Calculated properties

Compound & Space group & Case & Functional & Frequency ω at which the normalized cumulative κ$_{L}$ reaches 50% [1/cm] & Frequency ω at which the normalized cumulative κ$_{L}$ reaches 90% [1/cm] \\
\hline
tetragonal V$_{8}$N (vanadium nitride) & P4$_{2}$/mnm & at 600 K & DFT-r2SCAN & 141 & 226 \\
triclinic RhPS$_{4}$ & P$\bar{1}$ & at 300 K & r2SCAN+rVV10 & 49 & 163 \\
D019 Fe$_{3}$Ge & P6$_{3}$/mmc & at 300 K & DFT-r2SCAN & 103 & 197 \\
monoclinic FeSeS & P2$_{1}$/c & at 600 K & DFT-r2SCAN & 110 & 217 \\
graţianite (Bi$_{2}$MnS$_{4}$) & - & at 300 K & DFT-r2SCAN & 33 & 138 \\
triclinic ZnInGaTe$_{2}$Se$_{2}$ & P1 & at 300 K & r2SCAN+rVV10 & 31 & 57 \\
cubic intermetallic ZrIrBi & F$\bar{4}$3m & at 300 K & DFT-r2SCAN & 55 & 103 \\
monoclinic Zn$_{2}$Ni$_{3}$O$_{8}$ (zinc nickel oxide) & C2/m & at 600 K & r2SCAN+U & 73 & 267 \\
orthorhombic LaPS & Pnma & at 600 K & DFT-r2SCAN & 58 & 140 \\
olivine-type Mn$_{2}$GeSe$_{4}$ & - & at 300 K & DFT-r2SCAN & 37 & 87 \\
trigonal Zn$_{5}$Se$_{4}$S & P3m1 & at 300 K & DFT-r2SCAN & 43 & 91 \\
tetragonal CuMn$_{2}$InSe$_{4}$ (copper manganese indium selenide) & I$\bar{4}$2m & at 300 K & r2SCAN+rVV10 & 30 & 70 \\
orthorhombic YCoB$_{2}$ (yttrium cobalt boride) & Pnma & at 300 K & DFT-r2SCAN & 107 & 160 \\
monoclinic LuMoO$_{4}$ (lutetium molybdenum oxide) & C2/c & at 600 K & r2SCAN+U & 64 & 376 \\
orthorhombic bismuth selenide chloride & Pnma & at 300 K & r2SCAN+rVV10 & 31 & 116 \\
stibivanite (VSb2O5) & C2/c & at 300 K & r2SCAN+U & 44 & 274 \\